| formula | symmetry | method | remark | result |
|---|---|---|---|---|
| YMgCo2Ni2 | Imm2 | r2SCAN | - | net magnetic moment 3.39 μB per formula unit |
| SrLaCoRuO6 | Pc | r²SCAN+U | - | magnetic moment per formula unit 0.00 μB |
| GeV2S7 | P1 | r²SCAN+rVV10 | the magnetic order is undecided | net magnetic moment per formula unit 1.84 μB |
| Sr2Cd | I4/mmm | r2SCAN | - | net moment per formula unit 0.00 μB |